Q: What does r2SCAN give for V4Cr3Pt (space group P4/mmm)?
A: The G-modulus is 94.5 GPa, the E-modulus is 233 GPa, the Poisson's ratio is 0.24, the density ρ is 8.70 g/cm3, the inverse volume compressibility is 147 GPa and the universal elastic anisotropy index is 0.09.

Task: estimate the r2SCAN+rVV10 result for Tl3Nd2AcTe6 (space group C2/m) (remark: 4f levels left out).
Answer: distance to the convex hull 12 meV/atom, density ρ 7.06 g/cm3 and formation energy with SOC -1.234 eV/atom